First-principles data

At the MACE-MPA-0 (machine-learned potential) level, ZrTi3V2C6 (C2/m) shows a cell volume of 245.5 Å³ and a number of formula units Z of 2.
At the r²SCAN level, Li4Na2AsSb (Pmm2) shows a cell volume of 166.7 Å³ and a number of formula units Z of 1.
At the EAM (force field) level, Pd5Pt3 (I-4m2) shows a unit-cell volume (Z = 2) of 235.0 Å³.
According to MS0, WNi3In2 (P4/mmm) has a volume of the unit cell of 85.05 Å³, a number of atoms in the cell of 6 and a volume per atom of 14.18 Å³.
According to GGA-PBE, aluminium orthophosphate (I-4) has a conventional cell volume (12 atoms) of 192.2 Å³.
According to r²SCAN, Al7Ga3Co2Zr2 (Pmm2) has a unit-cell volume of 221.8 Å³, a number of formula units Z of 1 and a volume per atom of 15.84 Å³.
According to r²SCAN, CuTi2S4 (Pm) has a unit cell volume (7 atoms) of 126.4 Å³ and a volume per atom of 18.06 Å³.
According to HSE, β-Nb2N (P-31m) has a unit cell volume of 119.0 Å³ and a number of formula units Z of 3.
At the r²SCAN level, In6CuCoPd8 (I4/mmm) shows a unit cell volume of 526.6 Å³ and a number of formula units Z of 2.
According to r²SCAN+rVV10, Hf3B4Bi3 (P-3m1) has a unit cell volume (Z = 1) of 176.0 Å³.
At the GGA-PBE level, Cu5Co3 (P2/m) shows a volume of the conventional unit cell of 92.43 Å³, a number of atoms in the cell of 8 and a volume per atom of 11.55 Å³.
At the MACE-MPA-0 (machine-learned potential) level, ordered Li0.5K1.5S (P-4m2) shows a volume of the unit cell of 179.3 Å³ and a number of atoms in the cell of 6.
According to MACE-MPA-0 (machine-learned potential), ordered Cd0.5Zn0.5O (R3m) has a unit-cell volume (hexagonal axes) of 174.8 Å³ and a number of atoms in the cell of 12.
At the rev-vdW-DF2 level, 2H-molybdenum(IV) telluride (P63/mmc) shows a volume of the conventional unit cell (Z = 2) of 153.9 Å³.
At the PET-OMat-S (machine-learned potential) level, Zn3Sn3As4 (P-42m) shows a conventional cell volume of 263.9 Å³ and a number of atoms in the cell of 10.
According to r²SCAN, ordered MgSn0.5Ge0.5Sb2 (I-4) has a volume of the conventional unit cell (16 atoms) of 529.4 Å³.
According to r²SCAN+rVV10, BaNi2Sb2 (I4/mmm) has a volume of the conventional unit cell of 224.8 Å³ and a number of atoms in the cell of 10.
At the HSE level, Sb2SO6 (Ccce) shows a conventional cell volume (Z = 4) of 448.8 Å³.
According to r²SCAN, Au2AsPO8 (C2) has a conventional cell volume of 352.3 Å³ and a number of atoms in the cell of 24.
At the HSE level, CaCO3 (R32) shows a cell volume V (hexagonal axes) of 188.4 Å³ and a number of atoms in the cell of 15.
At the r²SCAN level, Ba2TlSbO6 (P-3m1) shows a unit cell volume (Z = 3) of 464.7 Å³.
According to SCAN, Cu2RuTa (I4/mmm) has a volume of the conventional unit cell of 106.6 Å³ and a number of formula units Z of 2.
According to GGA-PBE, BiSrLiTe (I4/mmm) has a cell volume (16 atoms) of 483.7 Å³.
According to r²SCAN, La5Mg8Ge8 (C2/m) has a volume of the conventional unit cell (Z = 2) of 1018 Å³.